First-principles data

amorphous Si$_{0.42}$Y$_{0.3}$Al$_{0.28}$O$_{1.44}$N$_{0.18}$ was studied in HSE (remark: a learned potential made the glass), where its computed bandgap with tail states equals 4.938 eV.
GaPtSi$_{2}$ (C2/m) was studied in r²SCAN, where its ρ equals 7.93 g cm⁻³, its signed distance to the hull of all other phases (positive above) equals 84 meV per atom, its energy of cohesion equals 4.81 eV atom⁻¹ and its DOS at E$_{F}$ equals 0.23 per eV per atom.
Within HSE06 + SOC, conduction-band electrons in BaO$_{12}$Sr$_{3}$Zr$_{4}$ (Pm) is found to have a thermoelectric power at 900 K and a carrier density of 1e+18 cm⁻³ of -700 uV/K, a thermoelectric power at 900 K and a carrier density of 1e+19 cm⁻³ of -503 uV/K, a thermoelectric power at 900 K and a carrier density of 1e+20 cm⁻³ of -311 uV/K and a thermoelectric power at 900 K and a carrier density of 1e+21 cm⁻³ of -144 uV/K.
A phosphorus dopant on a selenium site (next to 3 Cu and 1 Ti) in Cu$_{6}$GeSe$_{8}$Ti (I$\bar{4}$m2) (1 in 16) was studied in r²SCAN, where its substitution energy E$_{sub}$ equals 1.3 eV.
BaCu$_{2}$Ga (P6$_{3}$/mmc) was studied in r²SCAN, where its unsigned quadrupole coupling constant (QCC) of Cu equals 33.6 MHz, its frequency of the uppermost Cu NQR line equals 16.8 MHz, its principal component of the electric field gradient at the gallium site equals 8.27 ×10²¹ V/m², its asymmetry parameter of the electric field gradient at Ga equals 0.00, its unsigned quadrupole coupling constant (QCC) of Ga equals 34.2 MHz and its frequency of the uppermost Ga NQR line equals 17.1 MHz.
Within r²SCAN, NiRuScSn (F$\bar{4}$3m) is found to have a Sc 3d PDOS per atom integrated over occupied states of 1.9, a mean energy of the filled scandium 3d states measured from the Fermi level of -2.51 eV, a Ni 3d PDOS per atom integrated over occupied states of 8.9, a mean energy of the filled nickel 3d states measured from the Fermi level of -2.43 eV, a Ru 4d PDOS per atom integrated over occupied states of 7.6 and a mean energy of the filled ruthenium 4d states measured from the Fermi level of -2.29 eV.
Within r²SCAN, CoErSi (Pnma) is found to have a stiffness coefficient c$_{44}$ of 91.5 GPa, a stiffness coefficient c$_{55}$ of 66.3 GPa and a stiffness coefficient c$_{66}$ of 86.3 GPa.
Within r2SCAN+rVV10, At$_{2}$Br (C2) is found to have a NN At–Br separation of 2.78 Å and an At–At nearest-neighbor distance of 3.03 Å.
Zr2Ti3Ru (R-3m) was studied in r²SCAN, where its principal component of the electric field gradient at the zirconium site equals 10.8 ×10²¹ V/m², its asymmetry parameter of the electric field gradient at Zr equals 0.00, its unsigned quadrupole coupling constant (QCC) of Zr equals 45.9 MHz, its frequency of the uppermost Zr NQR line equals 13.8 MHz, its principal component of the electric field gradient at the titanium site equals 2.16 ×10²¹ V/m² and its asymmetry parameter of the electric field gradient at Ti equals 0.90.
OS$_{2}$Sm$_{2}$ (P2$_{1}$/c) was studied in r²SCAN (remark: without LO-TO splitting), where its ω$_{max}$(Γ) equals 505 cm-1.
Experimentally, unstrained VO2 (rutile, P42/mnm) has a = 4.55, c = 2.86 Å (high-temperature phase, above 68 C). Experimentally, unstrained VO2 (tetragonal, P42/mnm) has a density of 4.65 g/cm³ (theoretical density). rutile VO2 (P42/mnm) (+2% uniaxial strain along [110]) was studied in r²SCAN, where its cell parameter a equals 4.588 Å, its cell length c equals 2.814 Å, its ρ equals 4.652 g cm⁻³, its average nearest-neighbor distance ⟨d$_{NN}$⟩ equals 1.910 Å, its shortest O–neighbor distance in the first coordination shell equals 1.903 Å and its distance from oxygen to the furthest atom in its first coordination sphere equals 1.974 Å.
C$_{2}$N$_{2}$TaW$_{3}$ (P3m1) was studied in r²SCAN, where its formation energy per atom equals -0.3 eV atom⁻¹.